Calculations on Sr2InOsO6 in P21/c with r²SCAN yield a rms displacement along one axis at 0 K (Sr) of 0.041 Å, a rms displacement along one axis at 0 K (In) of 0.031 Å, a rms displacement along one axis at 0 K (Os) of 0.025 Å and a rms displacement along one axis at 0 K (O) of 0.059 Å.
Calculations on Ho2O2S in P-3m1 with r²SCAN yield a rms displacement along one axis at 0 K (Ho) of 0.029 Å, a rms displacement along one axis at 0 K (O) of 0.052 Å and a rms displacement along one axis at 0 K (S) of 0.047 Å.
With r²SCAN, we obtain for Hf3GeO8 in P-43m a rms displacement along one axis at 0 K (Hf) of 0.027 Å, a rms displacement along one axis at 0 K (Ge) of 0.033 Å and a rms displacement along one axis at 0 K (O) of 0.051 Å.
With r²SCAN, we obtain for pseudobrookite MgTi2O5 a rms displacement along one axis at 0 K (Mg) of 0.049 Å, a rms displacement along one axis at 0 K (Ti) of 0.039 Å and a rms displacement along one axis at 0 K (O) of 0.055 Å.
Calculations on Cs2HgF4 in I4/mmm with r²SCAN yield a rms displacement along one axis at 0 K (Cs) of 0.050 Å, a rms displacement along one axis at 0 K (Hg) of 0.036 Å and a rms displacement along one axis at 0 K (F) of 0.085 Å.
Calculations on Gd5Y3O12 in I2_12_12_1 with r²SCAN yield a rms displacement along one axis at 0 K (Gd) of 0.030 Å, a rms displacement along one axis at 0 K (Y) of 0.034 Å and a rms displacement along one axis at 0 K (O) of 0.055 Å.
With r²SCAN, we obtain for Li16Ta2ON8 in R-3 a rms displacement along one axis at 0 K (Li) of 0.081 Å, a rms displacement along one axis at 0 K (Ta) of 0.027 Å, a rms displacement along one axis at 0 K (O) of 0.057 Å and a rms displacement along one axis at 0 K (N) of 0.056 Å.
Calculations on V2SiO4 in Fd-3m with r2SCAN+U yield a rms displacement along one axis at 0 K (V) of 0.038 Å, a rms displacement along one axis at 0 K (Si) of 0.038 Å and a rms displacement along one axis at 0 K (O) of 0.050 Å.
Calculations on K2NiP2 in Cmcm with r²SCAN yield a rms displacement along one axis at 0 K (K) of 0.066 Å, a rms displacement along one axis at 0 K (Ni) of 0.050 Å and a rms displacement along one axis at 0 K (P) of 0.057 Å.
With r²SCAN, we obtain for trigonal K2GeF6 a rms displacement along one axis at 0 K (K) of 0.063 Å, a rms displacement along one axis at 0 K (Ge) of 0.041 Å and a rms displacement along one axis at 0 K (F) of 0.068 Å.
With r²SCAN, we obtain for CdP4 in P2_1/c a rms displacement along one axis at 0 K (Cd) of 0.052 Å and a rms displacement along one axis at 0 K (P) of 0.050 Å.
Calculations on Al3O3N in Pnma with r²SCAN yield a rms displacement along one axis at 0 K (Al) of 0.041 Å, a rms displacement along one axis at 0 K (O) of 0.048 Å and a rms displacement along one axis at 0 K (N) of 0.046 Å.